PBEsol+DMFT gives In4FeRu3Ga4 (Imm2) a maximum PM-phase persistent d-shell moment of 1.106 μB, a largest instantaneous d-shell moment m_inst of 1.972 μB and a quasiparticle mass enhancement factor m*/mb of 1.970.

PBEsol+DMFT gives KCo2P2 (I4/mmm) a maximum PM-phase persistent d-shell moment of 0.083 μB, a largest instantaneous d-shell moment m_inst of 1.391 μB and a quasiparticle mass enhancement factor m*/mb of 1.207.

PBEsol+DMFT gives YMoO3 (Pnma) (+2.4% uniaxial strain along [001]) (remark: not the ground state) a maximum PM-phase persistent d-shell moment of 2.646 μB and a largest instantaneous d-shell moment m_inst of 2.843 μB.

PBEsol+DMFT predicts that Mn2CoIrNi5 (Cm) has a maximum PM-phase persistent d-shell moment of 3.452 μB and a largest instantaneous d-shell moment m_inst of 3.639 μB.

PBEsol+DMFT gives Rh replacing Co in SrCo2PAs (I4mm) (1 in 10) a maximum PM-phase persistent d-shell moment of 0.281 μB and a largest instantaneous d-shell moment m_inst of 1.414 μB.

PBEsol+DMFT predicts that Y2NiAg (Amm2) has a maximum PM-phase persistent d-shell moment of 0.054 μB, a largest instantaneous d-shell moment m_inst of 0.997 μB and a quasiparticle mass enhancement factor m*/mb of 1.068.

PBEsol+DMFT predicts that Nb6ON5 (I4/mmm) has a maximum PM-phase persistent d-shell moment of 0.107 μB, a largest instantaneous d-shell moment m_inst of 1.620 μB and a quasiparticle mass enhancement factor m*/mb of 1.103.

PBEsol+DMFT predicts that a (0 0 1)-oriented surface of Zr2MoSi6 (C222) (13.4 Å film) has a maximum PM-phase persistent d-shell moment of 0.095 μB, a largest instantaneous d-shell moment m_inst of 1.731 μB and a quasiparticle mass enhancement factor m*/mb of 1.024.

PBEsol+DMFT gives a neutral Se vacancy defect in TiSnSe2Te2 (P2/m) (24-atom cell) a maximum PM-phase persistent d-shell moment of 0.191 μB and a largest instantaneous d-shell moment m_inst of 1.524 μB.

PBEsol+DMFT gives VPtGa (P-62m) a maximum PM-phase persistent d-shell moment of 1.026 μB, a largest instantaneous d-shell moment m_inst of 2.165 μB and a quasiparticle mass enhancement factor m*/mb of 1.861.

PBEsol+DMFT predicts that CaZrFe4Si4 (P4/mmm) has a maximum PM-phase persistent d-shell moment of 0.397 μB and a largest instantaneous d-shell moment m_inst of 1.704 μB.

PBEsol+DMFT gives L12 Fe3Pt a maximum PM-phase persistent d-shell moment of 1.933 μB and a largest instantaneous d-shell moment m_inst of 2.470 μB.

PBEsol+DMFT predicts that Ta3TiW4 (Cmmm) has a maximum PM-phase persistent d-shell moment of 0.150 μB, a largest instantaneous d-shell moment m_inst of 1.576 μB and a quasiparticle mass enhancement factor m*/mb of 1.027.

PBEsol+DMFT gives sigma-Ni2P2O7 (P21/c) (remark: not the ground state) a maximum PM-phase persistent d-shell moment of 1.896 μB and a largest instantaneous d-shell moment m_inst of 1.923 μB.

PBEsol+DMFT predicts that CrIn2SbO8 (Cmmm) (on the lattice of MoIn2SbO8) has a maximum PM-phase persistent d-shell moment of 1.152 μB, a largest instantaneous d-shell moment m_inst of 1.886 μB and a quasiparticle mass enhancement factor m*/mb of 3.490.

PBEsol+DMFT predicts that CoPtNi2 (P4/mmm) has a maximum PM-phase persistent d-shell moment of 1.474 μB and a largest instantaneous d-shell moment m_inst of 1.848 μB.

PBEsol+DMFT predicts that Ti6PdSb (Pm-3) has a maximum PM-phase persistent d-shell moment of 0.173 μB, a largest instantaneous d-shell moment m_inst of 1.679 μB and a quasiparticle mass enhancement factor m*/mb of 1.213.

PBEsol+DMFT gives Ni2CrSe4 (P-42m) a maximum PM-phase persistent d-shell moment of 0.257 μB, a largest instantaneous d-shell moment m_inst of 1.978 μB and a quasiparticle mass enhancement factor m*/mb of 1.448.

PBEsol+DMFT gives Pb replacing Ag in AgCo2GaF8 (Cmmm) (1 in 4) (remark: not the ground state) a maximum PM-phase persistent d-shell moment of 2.960 μB and a largest instantaneous d-shell moment m_inst of 2.968 μB.

PBEsol+DMFT predicts that Rb2Ni3S4 (Fmmm) has a maximum PM-phase persistent d-shell moment of 0.025 μB and a largest instantaneous d-shell moment m_inst of 0.958 μB.

PBEsol+DMFT gives Ba2TiRuO6 (P4/mmm) a maximum PM-phase persistent d-shell moment of 0.940 μB and a largest instantaneous d-shell moment m_inst of 1.757 μB.

PBEsol+DMFT gives Zr2MoSb (P4/mmm) a maximum PM-phase persistent d-shell moment of 0.101 μB, a largest instantaneous d-shell moment m_inst of 1.664 μB and a quasiparticle mass enhancement factor m*/mb of 1.046.

PBEsol+DMFT gives Hf2MoFe (Fm-3m) a maximum PM-phase persistent d-shell moment of 0.499 μB, a largest instantaneous d-shell moment m_inst of 1.858 μB and a quasiparticle mass enhancement factor m*/mb of 1.314.

PBEsol+DMFT predicts that L12 AuPd3 has a maximum PM-phase persistent d-shell moment of 0.109 μB, a largest instantaneous d-shell moment m_inst of 0.699 μB and a quasiparticle mass enhancement factor m*/mb of 1.205.

PBEsol+DMFT predicts that nickel oxide (NiO) (R-3m) has a maximum PM-phase persistent d-shell moment of 1.878 μB and a largest instantaneous d-shell moment m_inst of 1.908 μB.

PBEsol+DMFT predicts that Y3Fe2Au (P4/mmm) (on the lattice of Y3Ru2Au) has a maximum PM-phase persistent d-shell moment of 1.316 μB, a largest instantaneous d-shell moment m_inst of 2.093 μB and a quasiparticle mass enhancement factor m*/mb of 2.398.

PBEsol+DMFT predicts that Mn2GeSn (P4/mmm) (remark: not the ground state) has a maximum PM-phase persistent d-shell moment of 1.805 μB, a largest instantaneous d-shell moment m_inst of 2.555 μB and a quasiparticle mass enhancement factor m*/mb of 3.706.

PBEsol+DMFT predicts that a free-standing 2D crystal of Ni2AsSe2 has a maximum PM-phase persistent d-shell moment of 0.064 μB, a largest instantaneous d-shell moment m_inst of 1.041 μB and a quasiparticle mass enhancement factor m*/mb of 1.165.

PBEsol+DMFT predicts that MoAl (Cmcm) has a maximum PM-phase persistent d-shell moment of 0.187 μB, a largest instantaneous d-shell moment m_inst of 1.782 μB and a quasiparticle mass enhancement factor m*/mb of 1.162.

PBEsol+DMFT gives BaNbNO2 (P4mm) a maximum PM-phase persistent d-shell moment of 0.039 μB and a largest instantaneous d-shell moment m_inst of 1.461 μB.

PBEsol+DMFT predicts that NbTiSnS6 (P3m1) has a maximum PM-phase persistent d-shell moment of 0.202 μB, a largest instantaneous d-shell moment m_inst of 1.681 μB and a quasiparticle mass enhancement factor m*/mb of 1.143.

PBEsol+DMFT gives TiCo2Sn (Fm-3m) (on the lattice of HfCo2Sn) a maximum PM-phase persistent d-shell moment of 0.670 μB, a largest instantaneous d-shell moment m_inst of 1.602 μB and a quasiparticle mass enhancement factor m*/mb of 2.366.